When CuAg<sub>2</sub>PO<sub>4</sub> [P1, triclinic] is calculated with HSE06 + spin-orbit coupling, the ratio of electrical conductivity to relaxation time at 900 K without doping is 0.00049 ×10¹⁸ per Ω m s.
When Al replacing Zr in ZrGe<sub>2</sub>O<sub>6</sub> [C2/c, monoclinic] (in the growth that favours it most) is calculated with r2SCAN with HSE06 band edges, the energy of formation for net charge +1 with the electron chemical potential at the VBM is 1.08 eV, the energy of formation for net charge 0 with the electron chemical potential at the VBM is 2.14 eV and the energy of formation for net charge -1 with the electron chemical potential at the VBM is 3.75 eV.
When SnAgSc<sub>2</sub> [P4/mmm, tetragonal] is calculated with r2SCAN, the maximum local spin magnetic moment μ<sub>spin</sub> within a sphere is 0.30 Bohr magnetons.
We ran HSE06 on Mn<sub>2</sub>SrAs<sub>2</sub> [I4/mmm, tetragonal] and found that its calculated energy band gap is 1.0 eV.